Ca2ThTe2S2 (space group Cmmm) | DFT-HSE06 (remark: doubtful: it includes the strain energy of another functional's geometry) | alloy formation enthalpy from the Cmmm parent compounds Ca2ThTe4 and Ca2ThS4: 49.55 meV/atom